According to r2SCAN shifted to the HSE06 gap, lithium aluminum chloride (LiAlCl4) in P21/c has an index of refraction for b-polarized light (589 nm) of 1.64, a refractive index at 589 nm at 34° to the c axis of 1.65 and a refractive index for 589 nm light polarised at an angle of 37° to the a-axis of 1.66.
According to HSE06 hybrid DFT, ordered Ga0.5Al0.5F3 in R-3 has a calculated Eg^dir of 8.93 eV and a calculated band gap with SOC of 8.92 eV.
At the r2SCAN meta-GGA level, Pt2O3F2 in P-1 shows an elastic stiffness C24 of 9.0 GPa, an elastic stiffness C25 of -1.6 GPa, an elastic stiffness C34 of 4.7 GPa and an elastic stiffness C35 of -8.4 GPa.
At the r2SCAN with HSE06 band edges level, a Mg atom occupying a Cu lattice site (MgCu) in delafossite CuAlO2 in R-3m shows an E(+1/0) - E_VBM of 2.58 eV, an E_CBM - E(+1/0) of 0.90 eV, an E(0/-1) - E_VBM of 3.23 eV and an E_CBM - E(0/-1) of 0.26 eV.
According to r2SCAN meta-GGA, copper gallium silicide (Cu7GaSi2) in I4/mmm has an electronic density of states at the Fermi level N(EF) of 0.27 per eV per atom.
According to HSE06+SOC, Ag2GeO3 in P212121 has an undoped Seebeck coefficient α at 900 K (scattering rate ∝ DOS) of -732 uV/K.
At the r2SCAN+rVV10 level, BN in Fmm2 shows a D_calc of 2.31 g/cm3, an energy above the lowest-energy combination of other phases of -1246 meV atom⁻¹ and a cohesive energy per atom of 6.93 eV atom⁻¹. Experiment gives BN (cubic (c-BN), F-43m) a density of 3.49 g/cm³. Experiment gives BN (phase not stated) a cohesive energy of 1286.9 kJ/mol (atomization enthalpy at 298 K).
According to r2SCAN shifted to the HSE06 gap+SOC, thallium scandium telluride (TlScTe2) in P63/mmc has a n(E ⊥ c) at 589 nm of 3.92 and a refractive index along the c axis at 589 nm of 4.00.
According to HSE06 hybrid DFT, lanthanum titanium tantalum oxide (LaTiTaO6) in Pna21 has an optical permittivity ε_opt of 4.77, a refractive index (RI) of 2.18, a birefringence Δn of 0.115, a reflectivity below the band gap of 0.138 and an electronic polarizability αe of 15.1 Å³ per formula unit.
According to r2SCAN meta-GGA, the Nd-Au-In compound NdAuIn in P-62m has an electron-phonon coupling parameter λep of 0.33, a proportion of the total e-ph coupling strength λ carried by the three lowest-lying branches of 33 %, a superconducting critical temperature Tc in the absence of 4f moments of 0.00 K, a SC transition temperature including gap anisotropy in the absence of 4f moments of 0.00 K, a phonon-enhanced Sommerfeld coefficient of 4.1 mJ/(K² mol of formula units) and a DOS at EF summed over both spin channels of 0.44 per eV per atom.
At the DFT (PBEsol) level, a neutral Pd antisite on the Rh site (PdRh) in Y-Rh-Pd compound Y5Rh2Pd in Fmmm (vs. pure elements, 32 atoms/cell) (remark: doubtful: it relaxed to a cell whose proportions differ from the given one's by over 8%) shows a formation energy E_f of 0.04 eV.
According to r2SCAN meta-GGA, calcium nickel rhodium antimonide (Ca2Ni4RhSb3) in P-4m2 (remark: metallic, and in good metals electrons carry most of the heat) has a longitudinal wave velocity of 4.35 km/s, a transverse acoustic velocity of 1.89 km/s, an average sound speed v_avg of 2.13 km/s, a Debye temperature θD of 240 K and a κ_min of 0.65 W/m·K.